DFT results

With r2SCAN, we obtain for tetragonal AgAu3La2Zn4 (space group P-4m2) a ΔH_f of -0.54 eV atom⁻¹.
Calculations on K2Hg(CN)4 (space group Fd-3m) with revTPSS yield a ΔH_f of 0.02 eV atom⁻¹. Experimentally, K2Hg(CN)4 (Fd-3m) has a formation enthalpy of -32.2 kJ/mol.